Calculations on hexagonal Co9 Ir2 Ni1 [No. 189] with DFT-LDA (remark: doubtful: it includes the strain energy of another functional's geometry) yield an energy of mixing ΔE_mix (reference states: Co3Ni and Co3Ir, both in space group P-6m2) of -33.91 meV atom⁻¹.